Task: estimate the r2SCAN result for Sc4Co (I41/amd).
Answer: net magnetization 0.092 T and spin polarization P at the Fermi energy 21 %

Q: What does r2SCAN give for Co12Sc2As7 (No. 174)?
A: The net magnetization is 0.40 T and the spin polarization P at the Fermi energy is 74 %.